Task: estimate the r2SCAN+U result for tetragonal Cs<sub>2</sub>RbMnF<sub>6</sub> in I4/m, No. 87.
Answer: avg. Bader charge (Cs) 0.92 e, avg. Bader charge (Rb) 0.90 e, avg. Bader charge (Mn) 2.04 e and avg. Bader charge (F) -0.80 e

Task: estimate the DFT-r2SCAN result for BaCa3Ni in Pm-3m.
Answer: avg. Bader charge (Ba) 0.63 e, avg. Bader charge (Ca) 1.02 e and avg. Bader charge (Ni) -3.69 e

Q: What does DFT-r2SCAN give for Y3MgCo2 in P4/mmm?
A: The avg. Bader charge (Y) is 1.31 e, the avg. Bader charge (Mg) is -0.47 e and the avg. Bader charge (Co) is -1.73 e.

Q: What does r2SCAN+rVV10 give for rhombohedral PaOBrCl in R3m, No. 160?
A: The avg. Bader charge (Pa) is 2.55 e, the avg. Bader charge (O) is -1.26 e, the avg. Bader charge (Br) is -0.61 e and the avg. Bader charge (Cl) is -0.68 e.

Q: What does DFT-r2SCAN give for tetragonal BaMg<sub>2</sub>Ir<sub>2</sub> in I4/mmm, No. 139?
A: The avg. Bader charge (Ba) is 1.22 e, the avg. Bader charge (Mg) is 1.50 e and the avg. Bader charge (Ir) is -2.11 e.

Q: What does DFT-r2SCAN give for monoclinic Ca<sub>8</sub>Au<sub>2</sub>Bi in C2/m, No. 12?
A: The avg. Bader charge (Ca) is 1.16 e, the avg. Bader charge (Au) is -3.44 e and the avg. Bader charge (Bi) is -2.43 e.

Task: estimate the DFT-r2SCAN result for orthorhombic SrCuScTeS<sub>2</sub> in Cmcm, No. 63.
Answer: avg. Bader charge (Sr) 1.52 e, avg. Bader charge (Cu) 0.26 e, avg. Bader charge (Sc) 1.82 e, avg. Bader charge (Te) -1.03 e and avg. Bader charge (S) -1.28 e

Task: estimate the r2SCAN+rVV10 result for triclinic CsCeHg<sub>2</sub>Br<sub>8</sub> in P-1, No. 2.
Answer: avg. Bader charge (Cs) 0.87 e, avg. Bader charge (Ce) 1.97 e, avg. Bader charge (Hg) 0.72 e and avg. Bader charge (Br) -0.53 e